Computed values

Er2Ni3Si5 (Ibam) / DFT (r2SCAN) / Er 5d contribution to N(EF) in states per eV per Er atom: 0.28 / Ni 3d contribution to N(EF) in states per eV per Ni atom: 0.25 / Si 3p contribution to N(EF) in states per eV per Si atom: 0.16